GGA-PBEsol predicts that orthorhombic AlZnYLa in Imm2, No. 44 has a volume of the conventional unit cell (8 atoms) of 194.4 Å³.
r2SCAN meta-GGA gives monoclinic W3U2Si4 in P21/c, No. 14 a unit cell volume of 301.5 Å³, a number of atoms in the cell of 18 and a volume per atom of 16.75 Å³.
GGA-PBE predicts that trigonal Be3HgS3Se in P3m1, No. 156 has a volume of the conventional unit cell (Z = 1) of 142.4 Å³ and a volume per atom of 17.80 Å³.
vdW-DF-cx gives triclinic ordered AuPTe0.5Se1.5 in P1, No. 1 a volume of the unit cell (8 atoms) of 188.8 Å³.